{"compound": "Al1 B1 O4 Sr1", "space_group": "Pccn", "method": "HSE", "calculated least direct gap [eV]": 6.06, "calculated band gap with spin-orbit coupling [eV]": 6.04}